Compound, Symmetry, System, Functional, Remark, Result
CaGe2O5, "Pbam, #55", "antisite Ca on the Ge sublattice, Wyckoff site 4h, x = 0.11, y = 0.65, z = 0.5", r2SCAN with HSE06 band edges, further charges may be stable, number of unpaired spins in charge state 0 0.00; number of unpaired spins in charge state -1 1; number of unpaired spins in charge state -2 0.00
Ba2Ca(BO3)2, "C2/m, #12", Si-for-B substitution, r2SCAN with HSE06 band edges, -, number of unpaired spins in charge state +1 0.00; number of unpaired spins in charge state 0 1; number of unpaired spins in charge state -1 0.00
CdP4 (cadmium tetraphosphide), "P21/c, #14", "C-for-P substitution, atomic position 4e: 0.4, 0.6, 0.1", r2SCAN with HSE06 band edges, -, number of unpaired spins in charge state 0 1; number of unpaired spins in charge state -1 0.00
AgCu2TaSe4, "P-42m, #111", N-for-Se substitution, r2SCAN+rVV10 with HSE06 band edges, further charges may be stable, number of unpaired spins in charge state 0 1; number of unpaired spins in charge state -1 0.00
Cu2MgTiS4, "I-42m, #121", antisite Mg on the Cu sublattice, r2SCAN with HSE06 band edges, further charges may be stable, number of unpaired spins in charge state +1 0.00; number of unpaired spins in charge state 0 1
alpha-dibismuth trimolybdenum dodecaoxide, -, "Cl-for-O substitution, atomic position 4e: 0.38, 0.21, 0.43", r2SCAN with HSE06 band edges, further charges may be stable, number of unpaired spins in charge state +1 0.00; number of unpaired spins in charge state 0 1
Y3ScO6, "Ia-3, #206", vacancy on the Sc sublattice, r2SCAN with HSE06 band edges, -, number of unpaired spins in charge state +1 0.00; number of unpaired spins in charge state 0 1; number of unpaired spins in charge state -1 0.00; number of unpaired spins in charge state -2 1; number of unpaired spins in charge state -3 0.00
Mg2SnSiAs4, I-4, Si vacancy, r2SCAN+rVV10 with HSE06 band edges, -, number of unpaired spins in charge state +2 0.00; number of unpaired spins in charge state +1 1; number of unpaired spins in charge state 0 0.00; number of unpaired spins in charge state -2 0.00
Sc2WO6, "P42/mnm, #136", Mg-for-Sc substitution, r2SCAN with HSE06 band edges, further charges may be stable, number of unpaired spins in charge state 0 1; number of unpaired spins in charge state -1 0.00
2H-copper scandium oxide, "P63/mmc, #194", Co-for-Sc substitution, r2SCAN with HSE06 band edges, -, number of unpaired spins in charge state 0 0.00; number of unpaired spins in charge state -1 3; number of unpaired spins in charge state -2 2
SrAu2S2, "I41/amd, #141", P-for-S substitution, r2SCAN+rVV10 with HSE06 band edges, -, number of unpaired spins in charge state +1 0.00; number of unpaired spins in charge state 0 1; number of unpaired spins in charge state -1 0.00
Cu2CdSnSe2S2, "C2, #5", vacancy on the Sn sublattice, r2SCAN with HSE06 band edges, further charges may be stable, number of unpaired spins in charge state +2 0.00; number of unpaired spins in charge state +1 1; number of unpaired spins in charge state 0 0.00; number of unpaired spins in charge state -2 0.00